Simulation summary

When SrPd6In6 (Immm) is calculated with DFT (r2SCAN), the energy above the ground-state hull is 50 meV per atom, the cohesive energy is 3.72 eV/atom, the electronic DOS g(E_F) is 0.57 per eV per atom, the band-structure Sommerfeld coefficient γ_band is 17.3 mJ/(mol K²) and the density ρ is 9.30 g/cc.
We ran DFT (r2SCAN) on orthorhombic Er₃GaS₆ (#36) and found that its phonon entropy S_ph(50 K) is 33 J/(mol K), its phonon entropy S_ph(100 K) is 101 J/(mol K), its phonon entropy S_ph(200 K) is 223 J/(mol K), its phonon entropy S_ph(298 K) is 310 J/(mol K), its phonon entropy S_ph(600 K) is 476 J/(mol K) and its phonon entropy S_ph(1000 K) is 601 J/(mol K).